First-principles data

1. rock-salt NaBr: HSE06@PBE theoretical direct band gap 5.338 eV; vs measured: band gap 7.5 eV (NaCl structure)
2. rock-salt AgCl, -1.6% [001] uniaxial strain: PBE ρ_calc 5.415 g cm⁻³, mean nearest-neighbour distance 2.758 Å, minimum first-shell distance around Ag 2.758 Å, first-shell Ag bond distance (max.) 2.823 Å, strain averaged over the two transverse directions 0.707 %; vs measured: unstrained AgCl (Fm-3m): density 5.53 g/cm³